First-principles data

RhInLa2O6 [P21/c] by r2SCAN meta-GGA → elastic stiffness C46 0.3 GPa
Al3AuHf2 [R-3m] by r2SCAN meta-GGA → elastic stiffness C11 262 GPa, elastic stiffness C12 69.9 GPa, elastic stiffness C13 82.3 GPa, elastic stiffness C33 284 GPa, elastic stiffness C44 93.7 GPa, elastic stiffness C14 -3.8 GPa
KSbB2O6 [Cc] by r2SCAN meta-GGA → elastic stiffness C11 73.2 GPa, elastic stiffness C12 35.0 GPa, elastic stiffness C13 76.6 GPa, elastic stiffness C22 172 GPa, elastic stiffness C23 20.7 GPa, elastic stiffness C33 117 GPa
chalcostibite copper antimony disulfide [Pnma] by r2SCAN+rVV10 → elastic stiffness C11 117 GPa, elastic stiffness C12 28.1 GPa, elastic stiffness C13 28.3 GPa, elastic stiffness C22 108 GPa, elastic stiffness C23 42.1 GPa, elastic stiffness C33 81.4 GPa
SnSrBa [Pnma] by r2SCAN meta-GGA → elastic stiffness C44 7.6 GPa, elastic stiffness C55 14.1 GPa, elastic stiffness C66 17.2 GPa
Mg3Y3N [Fd-3m] by r2SCAN meta-GGA → elastic stiffness C11 134 GPa, elastic stiffness C12 29.0 GPa, elastic stiffness C44 35.7 GPa
W4TiSi10 [I4/mmm] by r2SCAN meta-GGA → elastic stiffness C11 387 GPa, elastic stiffness C12 133 GPa, elastic stiffness C13 97.3 GPa, elastic stiffness C33 496 GPa, elastic stiffness C44 217 GPa, elastic stiffness C66 207 GPa
orthorhombic OsB2 [Pmmn] by r2SCAN meta-GGA → elastic stiffness C11 569 GPa, elastic stiffness C12 179 GPa, elastic stiffness C13 129 GPa, elastic stiffness C22 596 GPa, elastic stiffness C23 186 GPa, elastic stiffness C33 790 GPa
Zn3Sc2Y [P4/mmm] by r2SCAN meta-GGA → elastic stiffness C11 110 GPa, elastic stiffness C12 58.8 GPa, elastic stiffness C13 58.5 GPa, elastic stiffness C33 114 GPa, elastic stiffness C44 63.5 GPa, elastic stiffness C66 66.7 GPa
CrCa5N5 [C2/m] by r2SCAN meta-GGA → elastic stiffness C44 21.0 GPa, elastic stiffness C55 33.2 GPa, elastic stiffness C66 40.9 GPa, elastic stiffness C15 0.7 GPa, elastic stiffness C25 -3.3 GPa, elastic stiffness C35 9.4 GPa
PtRh3Zr4 [Pm] by r2SCAN meta-GGA → elastic stiffness C44 66.2 GPa, elastic stiffness C55 40.3 GPa, elastic stiffness C66 52.1 GPa, elastic stiffness C15 -0.7 GPa, elastic stiffness C25 -0.6 GPa, elastic stiffness C35 1.2 GPa
AlZn2ZrHf [Amm2] by r2SCAN meta-GGA → elastic stiffness C44 91.6 GPa, elastic stiffness C55 68.7 GPa, elastic stiffness C66 95.3 GPa